Simulation summary

Ge1 Y2 (P-62m), species: H2
functional: r²SCAN
energy given off on taking up H2: 2.40 eV per molecule
mass that the first step takes up as H2: 0.27 %